First-principles data

With AM05, we obtain for FeCaO$_4$ (I4$_1$/a, tetragonal) (remark: doubtful: it includes the strain energy of another functional's geometry) a formation energy of -1.64 eV/atom. With r2SCAN+rVV10, we obtain for Ag$_3$SrSb$_2$ (C2/m, monoclinic) a mean Bader charge (Sr) of 1.43 e, a mean Bader charge (Ag) of -0.08 e and a mean Bader charge (Sb) of -0.59 e.